Computed values

At the HSE level, Zn substituting for Cu in LaCu2Sb2S2O4 [Fmmm] (1 in 6) (remark: doubtful: it includes the strain energy of another functional's geometry) shows a substitutional energy of -1.31 eV.
According to r2SCAN with HSE06 band edges, largely disordered Hf3Ru/a-Al2O3, interfacial oxygen 2 nm⁻² (remark: a learned potential made the glass; doubtful) has a barrier height Φ_Bp of 4.664 eV.
At the r2SCAN+rVV10 with HSE06 band edges level, a lithium substitutional on calcium (LiCa) in CaLaAgTe3 [P21/m] (at the defect's most favorable μ limit) (remark: further charges may be stable) shows a formation energy (E_F = E_g/2) of 0.27 eV.
According to r²SCAN, the 119Sn Mössbauer spectrum of Lu2Sn2O7 [Fd-3m] has a δ_IS (Sn, rel. to CaSnO3 or SnO2) of 0.12 mm/s, a Sn quadrupole splitting of -0.90 mm/s, a zz component of the Sn electric-field-gradient tensor in its principal axis system of 10.8 ×10²¹ V/m² and an electric field gradient asymmetry η at the tin nucleus of 0.00.
At the r2SCAN+rVV10 level, P21/m Nb2Se3(10-1) on R-3m Bi2Se3(0001) shows a minimum interfacial distance of 3.24 Å and an interface dipole potential of -0.05 eV.
At the HSE06 + spin-orbit coupling level, electrons in Sc2GaF9 [P-3m1] (remark: The electrons are so heavy that they may hop rather than move in bands, which the calculation assumes) shows a Seebeck coefficient at 900 K and a carrier concentration of 1e+18 cm⁻³ of -912 μV K⁻¹, a Seebeck coefficient at 900 K and a carrier concentration of 1e+19 cm⁻³ of -713 μV K⁻¹, a Seebeck coefficient at 900 K and a carrier concentration of 1e+20 cm⁻³ of -515 μV K⁻¹ and a Seebeck coefficient at 900 K and a carrier concentration of 1e+21 cm⁻³ of -315 μV K⁻¹.
According to vdW-DF-C09, CsKLi2Cd2O4 [Cm] (remark: doubtful) has a directional harmonic mean hole mass ⟨1/m_h*⟩⁻¹ of 2.133 m_e.
According to r2SCAN with HSE06 band edges, a strontium substitutional on potassium (SrK) in tetragonal KBH4 has a (0/+) level relative to the valence band maximum of 6.80 eV and a (0/+) level's depth below the conduction band minimum of 0.60 eV.
According to r2SCAN + spin-orbit coupling, electrons in Sr3Pt2O6 [C2/c] (remark: The electrons are so heavy that they may hop rather than move in bands, which the calculation assumes) has a Seebeck coefficient at 300 K and a carrier concentration of 1e+18 cm⁻³ of -760 μV K⁻¹, a Seebeck coefficient at 300 K and a carrier concentration of 1e+19 cm⁻³ of -562 μV K⁻¹, a Seebeck coefficient at 300 K and a carrier concentration of 1e+20 cm⁻³ of -364 μV K⁻¹ and a Seebeck coefficient at 300 K and a carrier concentration of 1e+21 cm⁻³ of -168 μV K⁻¹.
According to r²SCAN, LaYNiCu [Amm2] has a mean Bader charge on lanthanum atoms of 1.14 e, a mean Bader charge on yttrium atoms of 1.48 e, a mean Bader charge on nickel atoms of -1.36 e and a mean Bader charge on copper atoms of -1.26 e.
According to HSE06 + spin-orbit coupling, electrons in BiGa2BO6 [C2/c] has a max. power factor/τ (T = 300 K) of 9.7 ×10¹⁰ W/(m K² s), a max. power factor/τ (T = 600 K) of 19 ×10¹⁰ W/(m K² s) and a max. power factor/τ (T = 900 K) of 22 ×10¹⁰ W/(m K² s).
At the the RPA on the volume (on r2SCAN's orbitals) level, BeB4O6(OH)2 [P21] shows a V_RPA of 6.88 Å³/atom.
At the r²SCAN level, La6Co3Te [P21/m] shows a V/N of 28.5 Å³/atom.
According to r²SCAN, PdInGa3 [P21/m] has a zz component of the Pd electric-field-gradient tensor in its principal axis system of -3.96 ×10²¹ V/m², an electric field gradient asymmetry η at the palladium nucleus of 0.38, a magnitude of C_Q(Pd) of 63.1 MHz, a maximum palladium nuclear quadrupole resonance (NQR) frequency of 18.4 MHz, a zz component of the In electric-field-gradient tensor in its principal axis system of 10.1 ×10²¹ V/m² and an electric field gradient asymmetry η at the indium nucleus of 0.77.
According to r²SCAN, Ni5Zn2Ga [I4/mmm] has a maximum ρλ over the transport axes of 13.6 ×10⁻¹⁶ Ω m².
At the r²SCAN level, Mg2HfPd3 [Cmmm] shows a Bader volume averaged over Mg sites of 5.8 Å^3, a Bader volume averaged over Hf sites of 13.4 Å^3 and a Bader volume averaged over Pd sites of 25.2 Å^3.